Simulation summary

rutile SnO2, S_O / r2SCAN with HSE06 band edges (remark: further charges may be stable) / ZPL of the conduction-band-to-defect transition (initial charge state +1) 1.67 eV / relaxation energy for electron capture in charge state +1 0.70 eV / average phonon energy for electron capture in charge state +1 57 meV / lower bound on the Huang–Rhys factor S for electron capture in charge state +1 12.3 / classical barrier for electron capture by multiphonon emission at a center of charge +1 0.33 eV / PL peak position for radiative electron capture by the +1 charge state 0.97 eV
TaMgLaSrO6 (Pc, no. 7), v_La / r2SCAN with HSE06 band edges / ZPL of the conduction-band-to-defect transition (initial charge state +1) 4.22 eV / relaxation energy for electron capture in charge state +1 3.60 eV / average phonon energy for electron capture in charge state +1 29 meV / lower bound on the Huang–Rhys factor S for electron capture in charge state +1 126.1 / classical barrier for electron capture by multiphonon emission at a center of charge +1 0.03 eV
SiS2 (P21/c), B on Si's site / r2SCAN+rVV10 with HSE06 band edges / ZPL of the conduction-band-to-defect transition (initial charge state 0) 2.60 eV / relaxation energy for electron capture in charge state 0 0.59 eV / average phonon energy for electron capture in charge state 0 50 meV / lower bound on the Huang–Rhys factor S for electron capture in charge state 0 11.9 / classical barrier for electron capture by multiphonon emission at a center of charge 0 1.69 eV / PL peak position for radiative electron capture by the 0 charge state 2.00 eV
α-GaAgO2 (R-3m, no. 166), v_O / r2SCAN with HSE06 band edges (remark: further charges may be stable) / ZPL of the conduction-band-to-defect transition (initial charge state +2) 1.11 eV / relaxation energy for electron capture in charge state +2 0.34 eV / average phonon energy for electron capture in charge state +2 42 meV / lower bound on the Huang–Rhys factor S for electron capture in charge state +2 8.2 / classical barrier for electron capture by multiphonon emission at a center of charge +2 0.44 eV / PL peak position for radiative electron capture by the +2 charge state 0.77 eV